Simulation summary

[HSE] BaSnS2 in P21/c: volume of the conventional unit cell = 474.2 Å³, number of formula units Z = 4, volume per atom = 29.64 Å³